First-principles data

| Compound | Symmetry | Case | Functional | Remark | Energy relative to the ordered P2/m structure [meV atom⁻¹] |
|---|---|---|---|---|---|
| Ba2SrCdTe4 | Imma, #74 | Imma-ordered, unlike-pair fraction 62% | LDA | doubtful: it includes the strain energy of another functional's geometry | 12.56 |
| K2CaTiSe4 | P-1, #2 | chemically ordered, P-1 | r2SCAN0 | doubtful: it includes the strain energy of another functional's geometry | -31.44 |